Simulation summary

Q: What does r2SCAN give for B2 La2 Ni1 Pt1 Rh4 in I4/mmm, #139?
A: The unit cell volume is 306.9 Å³ and the number of formula units Z is 2.

Task: estimate the r2SCAN result for filled skutterudite BaIr4As12.
Answer: unit cell volume (Z = 2) 646.0 Å³